First-principles data

formula & space group & case & functional & remark & result & expt. \\
\hline
thulium stannate & Fd-3m & - & r2SCAN & - & Sn-site Vzz 11.0 ×10²¹ V/m²; ηQ(Sn) 0.00 & - \\
Y2Ir2In & C2/c & - & r2SCAN & - & plasma frequency 2.67 eV; rms electron group velocity at EF 2.82 ×10⁵ m/s; resistivity–mean free path product (ρλ) 21.3 ×10⁻¹⁶ Ω m²; plasma frequency along the direction where it is lowest 2.22 eV; maximum plasma frequency 3.15 eV; resistivity–mean free path product along the best axis 17.0 ×10⁻¹⁶ Ω m² & - \\
SrSiAs2 & I-42d & - & HSE06+D3 & - & calculated minimum direct band gap 1.34 eV; density 4.62 g/cm3 & - \\
Mg2VO3 & I4/mmm & - & r2SCAN & - & calculated band-gap energy 1.40 eV & - \\
Pb2NbO2(SeO3)2Cl & P21 & - & r2SCAN shifted to the HSE06 gap & - & direct absorption edge (α = 1 μm⁻¹) 4.25 eV; calculated absorption threshold measured from the band-gap energy 0.66 eV; direct absorption edge (α = 10 μm⁻¹) 4.92 eV; α_dir(589 nm) 0.00 per μm; ideal PCE at 0.5 μm absorber thickness (direct transitions only) 0.1 % & - \\
Ta6C3N & R3 & Ge substituting for C (site 3 of 3), 1 in 12 & rev-vdW-DF2 & doubtful: it includes the strain energy of another functional's geometry & substitution energy E_sub 4.79 eV & - \\
Ti5GaSb2 (100) surface & I4/mcm & - & r2SCAN & - & E_surf 1.57 J m⁻² & - \\
Y2O2(SeO4) & I41/acd & - & r2SCAN & - & heat of formation -2.56 eV per atom & - \\
Cu2HgSnSe3S & Cm & - & r2SCAN & - & partial DOS of Cu 3d states at EF per eV and Cu atom 0.011; partial DOS of Hg 5d states at EF per eV and Hg atom 0.001; partial DOS of Sn 5s states at EF per eV and Sn atom 0.00; partial DOS of Sn 5p states at EF per eV and Sn atom 0.00; partial DOS of Se 4p states at EF per eV and Se atom 0.007; partial DOS of S 3p states at EF per eV and S atom 0.006 & - \\
La2Pt3InSn4 & P-4m2 & - & r2SCAN & - & calculated SOC-corrected band gap 0.00 eV & - \\
YPd2Al & P63/mmc & 3 GPa & PET-OMAD-S (machine-learned potential) & - & lowest Γ-point phonon frequency excluding acoustic modes (imaginary reported as negative) 79.46 1/cm & - \\
BiGeTe3 (0001) surface & R-3 & - & r2SCAN+D4 & - & E_surf 0.12 J m⁻² & - \\
wurtzite mercury telluride & P63mc & - & PET-OMat-S+D3(BJ) (machine-learned potential) & - & bulk modulus B0 41 GPa & HgTe (F-43m): bulk modulus 47.59 GPa \\
KTlS & P21/m & - & r2SCAN+rVV10 & - & cell volume per atom 30.7 Å3/atom & - \\
Nd2Th3 & R-3m & - & r2SCAN & - & density 9.82 g/cm3; formation energy ΔEcp relative to the most competing phases 16 meV/atom; electronic density of states at the Fermi level N(EF) 1.28 per eV per atom & - \\
Au4GaGe & P2/m & - & r2SCAN & - & mean atoms-in-molecules (AIM) basin volume for Au 20.1 Å3; mean atoms-in-molecules (AIM) basin volume for Ga 13.0 Å3; mean atoms-in-molecules (AIM) basin volume for Ge 15.0 Å3 & - \\
Ba3Ge5 & Cmcm & - & r2SCAN & - & relative increase in electrical resistivity with temperature at 300 K 0.35 % per K; resistivity ρ at T = 77 K 22 μΩ-cm; ρ_wire (8 nm, 300 K, best of three axes) 130 μΩ-cm; current-weighted electron mean free path at 300 K 3.1 nm; transport relaxation time τtr (Drude model, 300 K) 8.2 fs; electron thermal conductivity ke at 300 K (WF law) 6.1 W/(m K) & - \\
Zr4CoSi & P4/mcc & - & r2SCAN & - & C_abs/V of a small sphere in water (400–700 nm) 14 μm²/μm³; C_abs/V of a small sphere in water (700–1350 nm) 4.9 μm²/μm³ & - \\
MgGeSb2 (11-20) surface & P3m1 & 4.4 Å thick & r2SCAN & - & average nearest-neighbor distance 2.598 angstrom; slab thickness between the outermost nuclei 3.339 angstrom; shortest nearest-neighbor distance 2.538 angstrom & - \\
MgNi5B2 & Immm & - & r2SCAN & - & ρλ figure of merit along the worst transport axis 15.9 ×10⁻¹⁶ Ω m² & - \\
La3Cu2In3 & C2/m & - & r2SCAN & - & La 5d orbital occupancy per atom 2.2; centre of gravity of the occupied La 5d states with respect to the Fermi energy -1.83 eV; La 4f orbital occupancy per atom 0.1; centre of gravity of the occupied La 4f states with respect to the Fermi energy -1.35 eV; Cu 3d orbital occupancy per atom 9.7; centre of gravity of the occupied Cu 3d states with respect to the Fermi energy -3.25 eV & - \\
ScMnFeSi2 & I-4m2 & - & r2SCAN & - & Sc local moment -0.06 μ_B; Mn local moment 2.52 μ_B; Fe local moment 1.90 μ_B; Si local moment -0.07 μ_B & - \\
Rb2CAs2 & C2/m & - & optB86b-vdW & doubtful & effective mass of electrons 1.38 m_0 & - \\
Sr3AlP3 & Cmce & La(Sr), 16g (0.18, 0.18, 0.87), in the defect's most favourable growth limit & r2SCAN+rVV10 with HSE06 band edges & - & formation energy in the +1 charge state with the Fermi level at the valence band maximum -0.81 eV; formation energy in the -1 charge state with the Fermi level at the valence band maximum 3.00 eV & - \\
silver phosphate & R3c & - & r2SCAN & signs depend on the cell's orientation & piezoelectric stress constant (e15) 0.04 C/m2; piezoelectric stress constant (e22) 0.39 C/m2; piezoelectric stress constant (e31) 0.38 C/m2; piezoelectric stress constant (e33) 0.45 C/m2 & - \\
MgSiO3 post-perovskite & Cmcm & - & PBEsol & - & R(589 nm) 9.148 %; refractive index at 589 nm 1.867; Im(ñ) at 589 nm 0.000; refractive index at 193 nm 2.086; Im(ñ) at 193 nm 0.154 & MgSiO3 (enstatite (orthorhombic)): refractive index 1.65 (at 589 nm, single value) \\
Mg3Ag2Sn & P4/mmm & - & r2SCAN & - & imaginary part of the dielectric constant due to interband transitions at 3 eV 5.3; imaginary part of the dielectric constant due to interband transitions at 5 eV 2.0 & - \\
SnGe3Se3Te & Amm2 & ε_biax = +2% in the (100) plane, all other strains zero & r2SCAN & - & calculated band-gap energy 0.44 eV & - \\
NbIrZn & P-6m2 & - & r2SCAN & - & lowest Γ-point phonon frequency excluding acoustic modes (imaginary reported as negative) 53.90 1/cm & - \\
HfTi4N4 & I4/m & - & r2SCAN+rVV10 & - & heat of formation -1.84 eV per atom & - \\
LiCoO2(10-14)/MgAl2O4(100) stack & - & - & r2SCAN+rVV10 & - & work of separation W_sep 0.692 J m⁻²; shortest interatomic distance across the interface 1.86 angstrom; interface dipole -0.526 eV & - \\
ZnGa6Al & Amm2 & - & r2SCAN & - & density of states at the Fermi level 0.30 per eV per atom & - \\